Calculated properties

AlHBr4 (space group #15); r2SCAN+rVV10; vertical distance between the top and bottom atoms of a layer: 5.44 Å; basal spacing of the crystal: 8.90 Å; shortest interatomic distance between layers: 3.77 Å
FeNb2S4 (iron niobium sulfide) (space group #164); r2SCAN+rVV10; vertical distance between the top and bottom atoms of a layer: 9.34 Å; layer strain upon isolation from the bulk: 0.0 %; basal spacing of the crystal: 12.24 Å; shortest interatomic distance between layers: 3.48 Å
Mn2Ga2S5 (manganese gallium sulfide) (space group #164); r2SCAN+rVV10; vertical distance between the top and bottom atoms of a layer: 12.05 Å; layer strain upon isolation from the bulk: 0.0 %; basal spacing of the crystal: 15.22 Å; shortest interatomic distance between layers: 3.81 Å
intermetallic Ba2Ni2In (space group #166); r2SCAN+rVV10; vertical distance between the top and bottom atoms of a layer: 4.94 Å; layer strain upon isolation from the bulk: 0.7 %; basal spacing of the crystal: 9.25 Å; shortest interatomic distance between layers: 4.13 Å
intermetallic Sr2NiGa (space group #160); r2SCAN+rVV10; vertical distance between the top and bottom atoms of a layer: 3.93 Å; layer strain upon isolation from the bulk: 1.8 %; basal spacing of the crystal: 8.13 Å; shortest interatomic distance between layers: 4.65 Å
LuSI (space group #59); r2SCAN+rVV10; vertical distance between the top and bottom atoms of a layer: 6.51 Å; basal spacing of the crystal: 9.08 Å; shortest interatomic distance between layers: 4.21 Å